Computed values

Ca3Cd2P4 (C2/m) by LDA => volume of the unit cell 377.9 Å³, number of atoms in the cell 18
CaAg2 (Imma) by HISS => volume of the unit cell 289.7 Å³, number of formula units Z 4
orthorhombic lanthanum scandium oxide by PBEsol => volume of the unit cell 261.6 Å³, number of atoms in the cell 20
CoNiAl2 (P4/mmm, No. 123) by HSE12 => volume of the unit cell (Z = 1) 45.51 Å³
CoPt2Ni (R-3m) by MACE-MPA-0 (machine-learned potential) => volume of the unit cell (hexagonal axes, 12 atoms) 164.3 Å³
CaSnCl4 (C2/m, No. 12) by HSE06+D3 => volume of the unit cell 336.5 Å³, number of formula units Z 2
Sc3AlN (Cmmm) by TM => volume of the unit cell (Z = 4) 344.2 Å³
Ta3Al2S6 (R32) by PET-MAD-S 1.6 (machine-learned potential) => volume of the unit cell (hexagonal axes, 33 atoms) 579.6 Å³, volume per atom 17.56 Å³
In2GaAlN4 (P3m1, No. 156) by GFN1-xTB (tight binding) => volume of the unit cell 119.9 Å³, number of formula units Z 1
RuIrNiAl3 (P4mm, No. 99) by r2SCAN-L => volume of the unit cell (Z = 1) 77.68 Å³
TiRu2AgAl2 (Cmmm, No. 65) by r2SCAN => volume of the unit cell (Z = 2) 172.1 Å³, volume per atom 14.34 Å³
FeHgO (C2/m, No. 12) by PBEsol => volume of the unit cell (12 atoms) 189.6 Å³